Computed values

r2SCAN meta-GGA gives orthorhombic Zr-Ir-Cu compound Zr6Ir5Cu (space group Immm, no. 71) a unit cell volume of 425.0 Å³ and a number of atoms in the cell of 24.
r2SCAN meta-GGA predicts that tetragonal scandium indium aluminum arsenide ScInAl2As4 (space group P4/mmm, no. 123) has a unit cell volume of 161.7 Å³ and a number of formula units Z of 1.
r2SCAN meta-GGA predicts that ScNbO3 (space group Cmc21) has a unit cell volume of 458.4 Å³, a number of formula units Z of 8 and a volume per atom of 11.46 Å³.
r2SCAN meta-GGA predicts that monoclinic Nd-Hf-Al compound NdHfAl2 (space group P21/m, no. 11) has a unit cell volume (Z = 16) of 1395 Å³.
r2SCAN meta-GGA gives rhombohedral Ba-Cu-Al compound BaCu9Al4 (space group R-3m, no. 166) a unit cell volume (hexagonal axes) of 635.9 Å³, a number of atoms in the cell of 42 and a volume per atom of 15.14 Å³.
DFT (PBEsol) predicts that hexagonal magnesium cadmium boride MgCd3B8 (space group P6/mmm, no. 191) has a unit cell volume of 126.4 Å³ and a number of formula units Z of 1.
r2SCAN+rVV10 gives orthorhombic lanthanum tin oxide La8Sn4O3 (space group Pmm2, no. 25) a unit cell volume (15 atoms) of 419.4 Å³ and a volume per atom of 27.96 Å³.
r2SCAN meta-GGA predicts that orthorhombic CaCN2 (space group Pnnm, no. 58) has a unit cell volume (Z = 2) of 110.2 Å³.
r2SCAN+rVV10 predicts that orthorhombic ruthenium indium antimonide Ru2InSb5 (space group Pnma, no. 62) has a unit cell volume of 718.1 Å³ and a number of formula units Z of 4.
r2SCAN+U predicts that orthorhombic KVO(PO4) (space group P212121, no. 19) has a unit cell volume (32 atoms) of 469.1 Å³ and a volume per atom of 14.66 Å³.
r2SCAN+rVV10 predicts that tetragonal sodium lithium beryllium fluoride NaLiBe2F6 (space group P42/nnm, no. 134) has a unit cell volume of 716.4 Å³ and a number of atoms in the cell of 40.
r2SCAN+rVV10 predicts that hexagonal neodymium magnesium antimonide Nd3Mg2Sb3 (space group P63/mcm, no. 193) has a unit cell volume of 447.0 Å³, a number of formula units Z of 2 and a volume per atom of 27.94 Å³.
r2SCAN+rVV10 gives orthorhombic Li2(OH)I (space group Pnma, no. 62) a unit cell volume (20 atoms) of 373.2 Å³.
DFT (PBEsol) predicts that Sn3Ge5 (space group P-43m) has a unit cell volume (8 atoms) of 218.8 Å³ and a volume per atom of 27.35 Å³.
PET-OMAD-S (machine-learned potential) gives InAl2N2As (space group P3m1) a unit cell volume (12 atoms) of 179.3 Å³.
DFT (PBE) gives Cd3S2Te (space group P-3m1) a unit cell volume (Z = 1) of 139.7 Å³.
r2SCAN+rVV10 gives trigonal cesium iodide Cs2I3 (space group P-3m1, no. 164) a unit cell volume (Z = 2) of 593.1 Å³.
r2SCAN+D3(BJ) predicts that Sc3AlO6 (space group R-3) has a unit cell volume (hexagonal axes) of 653.2 Å³ and a number of atoms in the cell of 60.
r2SCAN meta-GGA predicts that triclinic K3TcO2(CN)4 (space group P-1, no. 2) has a unit cell volume of 268.0 Å³ and a number of formula units Z of 1.
DFT (PBEsol) gives tetragonal yttrium silver selenide YAgSe2 (space group P-421m, no. 113) a unit cell volume of 187.6 Å³ and a number of atoms in the cell of 8.
r2SCAN meta-GGA gives orthorhombic scandium platinum germanide Sc2Pt2Ge3 (space group Cmcm, no. 63) a unit cell volume of 493.6 Å³, a number of atoms in the cell of 28 and a volume per atom of 17.63 Å³.
rigid-ion Morse (force field) gives monoclinic GeSi3O8 (space group C2, no. 5) a unit cell volume of 347.6 Å³ and a number of formula units Z of 2.
HSE06+D3 predicts that monoclinic zirconium selenide ZrSe3 (space group P21/m, no. 11) has a unit cell volume of 179.4 Å³ and a number of formula units Z of 2.
DFT (PBEsol) predicts that cubic Ni-W compound NiW3 (space group Fm-3m, no. 225) has a unit cell volume of 232.8 Å³, a number of formula units Z of 4 and a volume per atom of 14.55 Å³.